Simulation summary

r²SCAN + SOC gives monoclinic TaAs2 (space group No. 12) (remark: The undoped crystal's own electrons and holes change the coefficient by 10 μV/K or more up to 10²⁰ per cm³ at 300 K, up to 10²⁰ at 600 K and up to 10²¹ at 900 K, and the second set's often at heavier doping and lower temperature too. Those values, of which some even have their sign reversed, hang on the overlap, and on giving electrons and holes the same relaxation time. r2SCAN can close a real gap. HSE06 gives these bands no gap) an intrinsic σ/τ along the most conductive axis at room temperature of 24 ×10¹⁸ per Ω m s, an intrinsic σ/τ along the most conductive axis at 600 K of 31 ×10¹⁸ per Ω m s, an intrinsic σ/τ along the most conductive axis at 900 K of 40 ×10¹⁸ per Ω m s, an undoped σ/τ along the second-best conducting axis at room temperature of 21 ×10¹⁸ per Ω m s, an undoped σ/τ along the second-best conducting axis at 600 K of 27 ×10¹⁸ per Ω m s and an undoped σ/τ along the second-best conducting axis at 900 K of 36 ×10¹⁸ per Ω m s. r²SCAN gives orthorhombic HfAgNiCu (space group No. 47) (fixed HfRhNiCu cell) a mean nearest-neighbor separation of 2.647 Å and an average distance from the Ag site to its 12 nearest neighbors of 2.697 Å. r²SCAN gives tetragonal PbAlF5 (space group No. 87) a volume of 13.1 Å3/atom. r²SCAN+rVV10 gives orthorhombic HfP2Se6 (space group No. 43) a C11 of 18.9 GPa, a C12 of 8.3 GPa, a C13 of 2.4 GPa, a C22 of 19.9 GPa, a C23 of 11.3 GPa and a C33 of 43.2 GPa. revPBE predicts that triclinic BaPd(IO3)4 (space group No. 1) (remark: it relaxed far from the starting structure) has a formation energy of -0.53 eV atom⁻¹. r²SCAN predicts that tetragonal Y3ScPt12 (space group No. 123) has an electric field gradient (EFG) Vzz at scandium nuclei of -0.29 ×10²¹ V/m², an EFG asymmetry (Sc) of 0.00, a magnitude of e²qQ/h at the Sc site of 1.52 MHz and a max. NQR freq. (Sc) of 0.326 MHz. r²SCAN+rVV10 gives Fe(110) on MoN-ended MoN(11−20) (δ-MoN structure) an interface separation energy of 3.89 J m⁻², a work of adhesion (lesser of the work of separation and twice the metal surface energy) of 3.89 J m⁻², a contact angle θ of 68 degrees and an interfacial separation of 1.74 Å. r²SCAN gives Zr2Mo2C3 (space group C2/m) an electron–phonon coupling constant λ of 0.50, a partial λ of the lowest three phonon branches relative to λ_tot of 30 %, a SC transition temperature (Tc) of 1.9 K, an anisotropic Tc of 2.0 K, a Tc (McMillan) of 2.3 K and an Allen–Dynes Tc of 2.4 K. HSE06 predicts that the complex formed by H at an interstitial site and the Al vacancy (H_i–V_Al) in θ-Al2O3 (space group No. 12) (remark: another spin is within 0.1 eV) has a net magnetic moment of the defect with charge +1 of 3 μB. r²SCAN+rVV10 predicts that C10H12Cl2CuN4O2 (space group P-1) has a minimum carbon–hydrogen bond distance d_min of 1.08 Å, a minimum carbon–nitrogen bond distance d_min of 1.32 Å, a minimum carbon–oxygen bond distance d_min of 1.33 Å, a minimum copper–nitrogen bond distance d_min of 2.00 Å and a minimum copper–chlorine bond distance d_min of 2.28 Å. r²SCAN+rVV10 predicts that orthorhombic BaZnAl (space group No. 63) has a ⟨q_Bader⟩(Ba) of 1.02 e, a ⟨q_Bader⟩(Zn) of -1.63 e and a ⟨q_Bader⟩(Al) of 0.60 e. HSE06 predicts that tetragonal MnSi2 (space group No. 123) (remark: doubtful: differences from other cells or methods may come from unequal k-meshes, smearings or other settings) has a lowest optical-branch frequency at the BZ center (negative for an imaginary mode) of 212.7 1/cm.